amorphous LaAlO3, Cl on O's site, mean over sites, Fermi level at the valence band's top, against Cl2 molecules and O2 molecules by HSE06 (remark: this method failed its lab check; a learned potential made the glass) -> defect formation energy E_f in the +1 charge state -0.25 eV
glassy La2O3, F_O, averaged over sites, EF = E_VBM, relative to F2 and O2 molecules by HSE06 (remark: this method failed its lab check; a learned potential made the glass; the carrier often lies away from the defect) -> defect formation energy E_f in the 0 charge state 0.02 eV, defect formation energy E_f in the -1 charge state 4.28 eV
glassy Al2HfO5, Ce_Al, site-mean value, Fermi energy at the valence band edge, chemical potentials from face-centered cubic cerium and face-centered cubic aluminum by r2SCAN (remark: the same calculation in HSE06 failed its lab check; a learned potential made the glass) -> defect formation energy E_f in the +1 charge state -2.03 eV
glassy ZrSiO4, Cu_i, site average, EF = Ev, relative to fcc Cu metal by r2SCAN (remark: the same calculation in HSE06 failed its lab check; a learned potential made the glass) -> defect formation energy E_f in the +3 charge state -2.31 eV, defect formation energy E_f in the +2 charge state -2.57 eV, defect formation energy E_f in the +1 charge state -1.44 eV, defect formation energy E_f in the 0 charge state 2.47 eV, defect formation energy E_f in the -1 charge state 6.11 eV
glassy Si4N2O5, W_Si, average over sites, Fermi level at the valence band maximum, μ_W from bcc W and μ_Si from elemental Si by r2SCAN (remark: the same calculation in HSE06 failed its lab check in oxides; a learned potential made the glass) -> defect formation energy E_f in the +2 charge state 2.98 eV, defect formation energy E_f in the +1 charge state 2.96 eV, defect formation energy E_f in the 0 charge state 4.68 eV, defect formation energy E_f in the -1 charge state 7.60 eV
glassy WO3, S_O, average over sites, Fermi level at the valence band maximum, referenced to orthorhombic S8 and the O2 molecule by r2SCAN (remark: the same calculation in HSE06 failed its lab check; a learned potential made the glass) -> defect formation energy E_f in the +2 charge state -0.51 eV, defect formation energy E_f in the +1 charge state 1.55 eV, defect formation energy E_f in the 0 charge state 2.61 eV, defect formation energy E_f in the -1 charge state 5.22 eV
glassy AlN, Si_Al, averaged over sites, EF = E_VBM, μ_Si from elemental Si and μ_Al from fcc Al by r2SCAN (remark: the same calculation in HSE06 failed its lab check in oxides; a learned potential made the glass) -> defect formation energy E_f in the +1 charge state -0.76 eV, defect formation energy E_f in the 0 charge state 1.53 eV, defect formation energy E_f in the -1 charge state 3.51 eV
amorphous HfO2, Al on Hf's site, mean over sites, Fermi level at the valence band's top, against fcc Al and hcp Hf by r2SCAN (remark: the same calculation in HSE06 failed its lab check; a learned potential made the glass) -> defect formation energy E_f in the 0 charge state 3.94 eV, defect formation energy E_f in the -1 charge state 4.36 eV
amorphous Sc2O3, interstitial H, mean over sites, Fermi level at the valence band's top, against H2 molecules by r2SCAN (remark: the same calculation in HSE06 failed its lab check; a learned potential made the glass) -> defect formation energy E_f in the +1 charge state -2.40 eV, defect formation energy E_f in the 0 charge state 1.68 eV, defect formation energy E_f in the -1 charge state 3.40 eV
glassy ZrO2, V_O, mean of the individual site values, EF at the valence band top, Δμ = 0 relative to the O2 molecule by HSE06 (remark: this method failed its lab check; a learned potential made the glass; the carrier often lies away from the defect) -> defect formation energy E_f in the -2 charge state 15.15 eV